- CaGeSi [R-3m]: r2SCAN ωp 1.94 eV, square root of the mean-square Fermi velocity 4.33 ×10⁵ m/s, product of electrical resistivity ρ and carrier mean free path λ 65.5 ×10⁻¹⁶ Ω m², minimum plasma energy ħω_p 1.67 eV, largest principal plasma frequency 2.39 eV, figure of merit ρλ along the optimal transport axis 52.6 ×10⁻¹⁶ Ω m²